monoclinic ferric arsenate was studied in r2SCAN+U, where its average partial charge on iron by Bader partitioning equals 1.99 e, its average partial charge on arsenic by Bader partitioning equals 2.90 e and its average partial charge on oxygen by Bader partitioning equals -1.22 e.
Rh6Zn5Ga (space group Cmmm) was studied in DFT (r2SCAN), where its average partial charge on rhodium by Bader partitioning equals -0.50 e, its average partial charge on zinc by Bader partitioning equals 0.47 e and its average partial charge on gallium by Bader partitioning equals 0.64 e.
Within r2SCAN+rVV10, CsNiNpSe3 (space group P21/m) is found to have an average partial charge on cesium by Bader partitioning of 0.80 e, an average partial charge on nickel by Bader partitioning of 0.45 e, an average partial charge on neptunium by Bader partitioning of 1.82 e and an average partial charge on selenium by Bader partitioning of -1.02 e.
Ta4WMo (space group P4/mmm) was studied in DFT (r2SCAN), where its average partial charge on tantalum by Bader partitioning equals 0.35 e, its average partial charge on tungsten by Bader partitioning equals -0.79 e and its average partial charge on molybdenum by Bader partitioning equals -0.61 e.